{"compound": "Ga2Cu9Sc", "space_group": "No. 166", "method": "r2SCAN", "volume-normalized absorption cross section of a small nanosphere in water (400–700 nm) [μm²/μm³]": 16, "volume-normalized absorption cross section of a small nanosphere in water (700–1350 nm) [μm²/μm³]": 3.3}
{"compound": "RhCuCa2N2", "space_group": "No. 47", "method": "r2SCAN", "volume-normalized absorption cross section of a small nanosphere in water (400–700 nm) [μm²/μm³]": 23, "volume-normalized absorption cross section of a small nanosphere in water (700–1350 nm) [μm²/μm³]": 6.0}
{"compound": "Bi2FeCe4", "space_group": "No. 139", "method": "r2SCAN+rVV10", "volume-normalized absorption cross section of a small nanosphere in water (400–700 nm) [μm²/μm³]": 10, "volume-normalized absorption cross section of a small nanosphere in water (700–1350 nm) [μm²/μm³]": 5.4}
{"compound": "GaPd14Mg", "space_group": "No. 123", "method": "r2SCAN", "volume-normalized absorption cross section of a small nanosphere in water (400–700 nm) [μm²/μm³]": 17, "volume-normalized absorption cross section of a small nanosphere in water (700–1350 nm) [μm²/μm³]": 3.4}
{"compound": "MgTiNiCu", "space_group": "F-43m", "method": "r2SCAN", "volume-normalized absorption cross section of a small nanosphere in water (400–700 nm) [μm²/μm³]": 16, "volume-normalized absorption cross section of a small nanosphere in water (700–1350 nm) [μm²/μm³]": 7.3}
{"compound": "Sn3Pd4YSr2", "space_group": "No. 115", "method": "r2SCAN", "volume-normalized absorption cross section of a small nanosphere in water (400–700 nm) [μm²/μm³]": 26, "volume-normalized absorption cross section of a small nanosphere in water (700–1350 nm) [μm²/μm³]": 7.9}
{"compound": "AlGaNi2Fe2Ti2", "space_group": "No. 115", "method": "r2SCAN", "volume-normalized absorption cross section of a small nanosphere in water (400–700 nm) [μm²/μm³]": 10, "volume-normalized absorption cross section of a small nanosphere in water (700–1350 nm) [μm²/μm³]": 5.3}
{"compound": "Mo6SrTe6", "space_group": "No. 174", "method": "r2SCAN+rVV10", "volume-normalized absorption cross section of a small nanosphere in water (400–700 nm) [μm²/μm³]": 6.9, "volume-normalized absorption cross section of a small nanosphere in water (700–1350 nm) [μm²/μm³]": 1.8}
{"compound": "CaAu10Al2", "space_group": "Fmmm", "method": "r2SCAN", "volume-normalized absorption cross section of a small nanosphere in water (400–700 nm) [μm²/μm³]": 22, "volume-normalized absorption cross section of a small nanosphere in water (700–1350 nm) [μm²/μm³]": 3.1}
{"compound": "Sc2Ir5AlB2", "space_group": "P4/mbm", "method": "r2SCAN", "volume-normalized absorption cross section of a small nanosphere in water (400–700 nm) [μm²/μm³]": 9.9, "volume-normalized absorption cross section of a small nanosphere in water (700–1350 nm) [μm²/μm³]": 3.8}
{"compound": "ZrSrAs2", "space_group": "No. 160", "method": "r2SCAN+rVV10", "volume-normalized absorption cross section of a small nanosphere in water (400–700 nm) [μm²/μm³]": 15, "volume-normalized absorption cross section of a small nanosphere in water (700–1350 nm) [μm²/μm³]": 5.3}
{"compound": "LaIr5", "space_group": "P6/mmm", "method": "r2SCAN", "volume-normalized absorption cross section of a small nanosphere in water (400–700 nm) [μm²/μm³]": 14, "volume-normalized absorption cross section of a small nanosphere in water (700–1350 nm) [μm²/μm³]": 3.0}